At the r2SCAN+rVV10 level, CaAgSbTe3 in P21/m shows a band center ε_5s − E_VBM of occupied Te states of -11.03 eV, an occupation n_5p per Te atom of 4.7 and a band center ε_5p − E_VBM of occupied Te states of -2.47 eV.

According to r2SCAN+rVV10, BiCuTe2 in P2/m has a band center ε_5s − E_VBM of occupied Te states of -11.27 eV, an occupation n_5p per Te atom of 4.5 and a band center ε_5p − E_VBM of occupied Te states of -2.85 eV.

According to r2SCAN+rVV10, Ag2CdSiTe3S in Cm has a band center ε_5s − E_VBM of occupied Te states of -11.41 eV, an occupation n_5p per Te atom of 4.6, a band center ε_5p − E_VBM of occupied Te states of -2.80 eV, an occupation n_3p per S atom of 4.8 and a band center ε_3p − E_VBM of occupied S states of -3.91 eV.

At the r2SCAN+rVV10 level, CsLiCeTe3 in P21/m shows a band center ε_5s − E_VBM of occupied Te states of -9.70 eV, an occupation n_5p per Te atom of 4.7 and a band center ε_5p − E_VBM of occupied Te states of -1.18 eV.